First-principles data

r2SCAN run on BaSr2Cd4 (Immm) finished: plasma frequency = 3.41 eV, rms Fermi velocity = 4.20 ×10⁵ m/s, resistivity times mean free path = 20.0 ×10⁻¹⁶ Ω m², lowest plasma frequency = 3.10 eV, highest plasma frequency = 3.64 eV, resistivity times mean free path along best axis = 17.9 ×10⁻¹⁶ Ω m²
r2SCAN run on La2Pd3AlSn4 (P-4m2) finished: interband ε2 (3 eV) = 12, interband ε2 (5 eV) = 8.2